DFT results

tetragonal O₆Pb₂SnTi (P4/mmm) was studied in DFT-PBE, where its cell volume equals 132.1 Å³, its number of atoms in the cell equals 10 and its volume per atom equals 13.21 Å³.
Within DFT-r2SCAN, monoclinic Al₄Cr (Cm) is found to have a volume of the conventional unit cell of 445.5 Å³ and a number of formula units Z of 6.
rhombohedral ordered Cd₀.₂₅Zn₀.₇₅Al₂S₄ (R3m) was studied in DFT-r2SCAN, where its unit cell volume (hexagonal axes, 84 atoms) equals 1541 Å³.
Within r²SCAN+U, RbKMn2F6 (Fm-3m) is found to have a volume of the unit cell of 598.8 Å³, a number of atoms in the cell of 40 and a volume per atom of 14.97 Å³.
Na2PdPtH6 (Fm-3m) was studied in DFT-HSE06, where its cell volume V (Z = 4) equals 380.4 Å³ and its volume per atom equals 9.510 Å³.
Ga2NP (P3m1) was studied in PET-OMAD-S (machine-learned potential), where its unit cell volume equals 61.97 Å³ and its number of formula units Z equals 1.
hexagonal PdScTi (P6̄2m) was studied in r²SCAN+rVV10, where its volume of the unit cell equals 166.3 Å³ and its number of formula units Z equals 3.
hexagonal IrB₂ (iridium diboride) (P6₃/mmc) was studied in r²SCAN+SOC, where its unit cell volume (Z = 2) equals 56.96 Å³.
Within DFT-PBEsol, Ca2La4In2SO (I4/mmm) is found to have a unit cell volume (Z = 2) of 548.5 Å³.
monoclinic Hf₄La₈MgO₂₀ (Pm) was studied in DFT-r2SCAN, where its volume of the unit cell (33 atoms) equals 530.6 Å³ and its volume per atom equals 16.08 Å³.
Within GFN1-xTB (tight binding), trigonal GeSn (P3m1) is found to have a cell volume V of 228.8 Å³ and a number of formula units Z of 4.
tetragonal Al₅NbRuTi (P4/mmm) was studied in DFT-PBEsol, where its volume of the conventional unit cell equals 121.1 Å³ and its number of atoms in the cell equals 8.
Within DFT-HSE06, Cu5Al3 (P3m1) is found to have a unit cell volume of 107.5 Å³, a number of formula units Z of 1 and a volume per atom of 13.44 Å³.
trigonal As₂CuYZn (P3m1) was studied in DFT-HSE06, where its unit cell volume equals 98.55 Å³ and its number of atoms in the cell equals 5.
Within DFT-PBEsol, trigonal C₂HfSi (P3m1) is found to have a unit cell volume (Z = 2) of 103.6 Å³.
Within DFT-HSE06, CuSb31O48 (P1) is found to have a unit cell volume of 1434 Å³ and a number of formula units Z of 1.